Ir1 K2 O6 Ti1 in Fm-3m by DFT-r2SCAN → total magnetic moment 0.00 μB per formula unit
CsNaO in P4/nmm by DFT-PBE → total magnetic moment 0.00 μB per formula unit
Co2 Ni1 Pt1 in P4/mmm by DFT-PBE → total magnetic moment 4.64 μB per formula unit
Se6 Ti1 V2 in C2/m by HISS (remark: doubtful: the cells may be in different spin or electronic states, so their differences needn't come from the stated change) → total magnetic moment 2.59 μB per formula unit
Pb4 S4 Sn1 Te1 in R3m by HSE06+D3 → total magnetic moment 0.00 μB per formula unit
scheelite-type CaMoO4 in I41/a by DFT-r2SCAN → total magnetic moment 0.00 μB per formula unit
Ag5 Br1 Co2 S4 in Imm2 by DFT (LDA) → total magnetic moment 0.00 μB per formula unit
cubic CaVO3 by PBE+U (remark: another spin order may be lower) → total magnetic moment 1.0 μB per formula unit
Ba1 O12 Se1 Si3 Sm4 in P63 by DFT-r2SCAN (remark: 4f moments left out) → total magnetic moment 0.00 μB per formula unit
K2RuN2 in I4/mmm by DFT-PBE → total magnetic moment 0.00 μB per formula unit
Bi1 Fe2 La1 O6 in R-3 by DFT-PBEsol (remark: not the ground state) → total magnetic moment 10.00 μB per formula unit
KIn(CO3)(OH)2 in Cmcm by r2SCAN+rVV10 → total magnetic moment 0.00 μB per formula unit
Fe4 Pd15 Te1 in P4/mmm by DFT-r2SCAN → total magnetic moment 18.11 μB per formula unit
Ba2 Co1 Ge1 in Cm by DFT-PBEsol (remark: doubtful) → total magnetic moment 0.47 μB per formula unit
SrFeSiO2 in P4/mmm by DFT-PBEsol (remark: another spin order may be lower) → total magnetic moment 2.43 μB per formula unit
C2 Ge2 Hf2 Zr1 in P-3m1 by DFT-r2SCAN → total magnetic moment 0.00 μB per formula unit